DFT results

With r2SCAN+rVV10 with HSE06 band edges, we obtain for V on Ga's site in BiIn2GaS6 (P21/m) a no. of unpaired e⁻ (charge +2) of 0.00, a no. of unpaired e⁻ (charge +1) of 1, a no. of unpaired e⁻ (charge 0) of 2 and a no. of unpaired e⁻ (charge -1) of 3.

Calculations on hexagonal Ti3SiC2 (P63/mmc, hexagonal) with PBE+D3 yield a C33 of 379 GPa, a C44 of 171 GPa and a C66 of 147 GPa.

With DD-r2SCANH with spin-orbit coupling, we obtain for tetragonal IrTaO4 (I41md, tetragonal) a calculated band gap of 2.30 eV.

With r2SCAN+rVV10, we obtain for rhombohedral Fr2AuBr (R-3m, rhombohedral) a nearest-neighbour Fr–Au distance of 3.64 Å and a nearest-neighbour Fr–Br distance of 3.67 Å.

With MS-PBEl, we obtain for orthorhombic WNbC2 (Pmm2, orthorhombic) a mean atomic volume of 10.9 Å³/atom.

With r2SCAN+rVV10, we obtain for a-Si0.85C0.07H0.08 (mass density 2.114 g cm⁻³) (remark: a learned potential made the glass) a Young's modulus of 97.546 GPa, an average bond length d_avg of 2.322 Å, an energy of formation of 0.296 eV atom⁻¹ and a pressure P of -2.687 GPa.

Calculations on monoclinic CuCdAlTe3 (Cm, monoclinic) with r2SCAN meta-GGA yield a n (E ∥ b) of 2.858, a RI for light linearly polarised in the direction θ = 54° (from z), φ = 0° (from x) of 2.914 and a RI for light linearly polarised in the direction θ = 36° (from z), φ = 180° (from x) of 2.932.

With r2SCAN meta-GGA, we obtain for tetragonal BaAuGa2Sn (I4mm, tetragonal) a ΔHf of -0.59 eV atom⁻¹.

With r2SCAN with HSE06 band edges, we obtain for N incorporated on the O sublattice in triclinic Pr5Si2O8(SeO3)3F (P-1, triclinic) (site 2i at 0.36 0.67 0.09) a zero-phonon line energy E_ZPL for capture of an electron by the defect with charge 0 of 3.59 eV, a Franck–Condon relaxation energy on electron trapping by the 0 charge state of 0.93 eV, an average phonon energy for electron capture in charge state 0 of 51 meV, a S (Huang–Rhys, lower bound) for e⁻ capture at q = 0 of 18.3, a classical barrier for electron capture by multiphonon emission at a center of charge 0 of 1.89 eV and an Eem (radiative e⁻ capture, initial charge 0) of 2.66 eV.

With r2SCAN meta-GGA, we obtain for rhombohedral CsNaTc2O8 (R-3m, rhombohedral) a distance to the convex hull of 21 meV/atom, an E_coh per atom of 4.88 eV atom⁻¹ and a theoretical density of 3.75 g cm⁻³.

With HSE06 hybrid DFT, we obtain for a Ge–O defect pair (Ge_{La}–O_{i}) in hexagonal La2O3 (remark: some electrons of Ge_La–O_i(-5) may be the host's own; the host may rearrange around Ge_La–O_i(-5); shallow levels aren't counted) a lowest stable net charge of -5 e.

Calculations on orthorhombic Ba4PdAu3 (Pmm2, orthorhombic) with r2SCAN meta-GGA yield an elastic stiffness C44 of 17.0 GPa, an elastic stiffness C55 of 13.4 GPa and an elastic stiffness C66 of 18.1 GPa.

Calculations on tetragonal Ti5RhSb2 (I4/mcm, tetragonal) with r2SCAN meta-GGA yield a Vzz at the Rh nucleus of -5.76 ×10²¹ V/m², a rhodium electric field gradient (EFG) asymmetry parameter of 0.00, a Vzz at the Sb nucleus of 13.8 ×10²¹ V/m², an antimony electric field gradient (EFG) asymmetry parameter of 0.77, a Sb quadrupolar coupling constant CQ (absolute value) of 181 MHz and a highest pure quadrupole resonance frequency of antimony of 49.9 MHz.

With r2SCAN meta-GGA, we obtain for orthorhombic PdAu2Al6 (Immm, orthorhombic) a palladium 4d density of states at the Fermi energy per eV per palladium atom of 0.11, a gold 5d density of states at the Fermi energy per eV per gold atom of 0.063 and an aluminum 3p density of states at the Fermi energy per eV per aluminum atom of 0.35.

Calculations on the SrIn2O4(001)/SnO2(100) interface with r2SCAN+rVV10 yield a work of separation of 1.72 J/m^2, a smallest cross-interface atomic separation of 2.03 Å and an interfacial dipole energy of -1.14 eV.

With r2SCAN meta-GGA, we obtain for Cd incorporated on the Ag sublattice in rhombohedral SrMg4AgZn2 (R-3m, rhombohedral) (25% Cd) a unit-cell edge length a of 4.668 Å, a lattice parameter c of 29.42 Å, an average distance from the impurity site to the 8 nearest atoms of 2.884 Å and a per-atom volume change ΔV/V0 of 0.708 %.

With r2SCAN meta-GGA, we obtain for Sr5In4Ga (P4/mmm) (remark: metallic, and in good metals electrons carry most of the heat) a K/G of 1.56, a longitudinal sound velocity of 3.43 km s⁻¹, a speed of sound (transverse waves) of 2.02 km s⁻¹, an average sound velocity of 2.23 km s⁻¹, a θD of 208 K and a κL,min of 0.41 W/m-K.

Calculations on trigonal Pt3Ga2 (P-3m1, trigonal) with PET-MAD-S 1.6 (machine-learned potential) (remark: doubtful: this method may have relaxed the cell to another structure than the given one) yield a ΔHf of -0.56 eV atom⁻¹.

Calculations on cubic antiperovskite Ca3BiN with r2SCANh (remark: without LO-TO splitting) yield a top zone-centre optical mode of 312 cm⁻¹.

Calculations on C30H18F4 (P-1) with r2SCAN with spin–orbit coupling yield a VB spin splitting of 0.00 meV, a linear spin-splitting coefficient for holes of 0.00 eV Å, a spin-orbit-induced spin splitting in the conduction band of 0.00 meV and a conduction-band spin-splitting coefficient α of 0.00 eV Å.

Calculations on monoclinic Zr2Au (C2/m, monoclinic) with r2SCAN meta-GGA yield an absorption cross section per unit volume of a small sphere in water from 400 to 700 nm of 13 μm²/μm³ and an absorption cross section per unit volume of a small sphere in water from 700 to 1350 nm of 4.2 μm²/μm³.

Calculations on trigonal SiC (P3m1, trigonal) (at 300 K) with r2SCAN meta-GGA yield a κ_lat of 400 W/m-K, a lattice contribution to thermal conductivity in the isotopically pure limit of 450 W/m-K, a polycrystalline lattice thermal conductivity (100 nm grain size) of 93 W/m-K, a phononic thermal diffusivity of 190 mm²/s, a constant-volume volumetric heat capacity ρc_v of 2.14 MJ/(m³ K) and an anharmonic linewidth/frequency (heat-capacity-weighted, %) of 0.13. Experimentally, SiC (4H, P63mc) has a thermal conductivity of 5 W/(cm K).

Calculations on F incorporated on the O sublattice in orthorhombic Bi2GeO5 (Cmc21, orthorhombic) (site 8b at 0.1 0.17 0.41, in the growth that favours it most) with r2SCAN with HSE06 band edges yield a ΔHf (EF = E_VBM + Eg/2) of 0.36 eV.

Calculations on tetragonal LuCu2GaS4 (I-4, tetragonal) with PET-OMat-S (machine-learned potential) yield a ΔHf of -0.88 eV atom⁻¹.

Calculations on Ca and Ge on each other's sites in CaGeN2 (I-42d) (charge: 0) with r2SCAN meta-GGA yield a formation energy of a pair of neighbouring anti-site defects of 6.37 eV.

With r2SCAN meta-GGA, we obtain for rhombohedral Ti2CN (R-3m, rhombohedral) (spin-orbit: if heavy) a logarithmic moment ω_log of the Eliashberg spectral function at the r2SCAN level, after any spin-orbit correction of 42.9 meV, a clean-limit λL (r2SCAN, SOC-corrected where applicable) of 38 nm, a clean-limit coherence length (r2SCAN, with any SOC correction) of 320 nm, a relative width of the superconducting gap distribution on the Fermi surface in r2SCAN, with any spin-orbit coupling correction of 56 % and a product λ⟨ω²⟩ of EPC constant and mean square phonon frequency in r2SCAN, with any SOC correction of 1208 meV².

With r2SCAN+rVV10, we obtain for F-43m ZnSe(110) on Fm-3m LaP(100) a work of separation of 0.58 J/m^2, a smallest cross-interface atomic separation of 2.43 Å and an interfacial dipole energy of 1.28 eV.

With r2SCAN+U, we obtain for orthorhombic MgMnO3 (Pnma, orthorhombic) a mean atomic volume of 9.1 Å³/atom.

Calculations on a B vacancy defect in monoclinic Ba(BF4)2 (C2/m, monoclinic) with HSE06 hybrid DFT yield a trap level Et − Ev (2-/3-) of 5.70 eV and a trap depth Ec − Et (2-/3-) of 4.92 eV.

Calculations on rhombohedral BaCaPdZn (R3m, rhombohedral) with r2SCAN+rVV10 yield a nearest-neighbour Pd–Zn distance of 2.55 Å, a nearest-neighbour Ca–Zn distance of 3.08 Å and a nearest-neighbour Ba–Pd distance of 3.38 Å.

Calculations on tetragonal Ti2W2Rh (I4/mmm, tetragonal) with r2SCAN meta-GGA yield a DOS at EF with SOC of 0.38 per eV per atom and a cohesive energy per atom with spin-orbit coupling (SOC) of 6.38 eV atom⁻¹.

With r2SCAN meta-GGA, we obtain for orthorhombic Eu3TiO6 (Cmc21, orthorhombic) a plasma energy of 0.32 eV, an rms electron group velocity at EF of 0.22 ×10⁵ m/s, an electrical resistivity times electron MFP of 119 ×10⁻¹⁶ Ω m², a minimum plasma energy ħω_p of 0.16 eV, a ħω_p (max) of 0.41 eV and a resistivity × MFP along the best axis of 69.2 ×10⁻¹⁶ Ω m².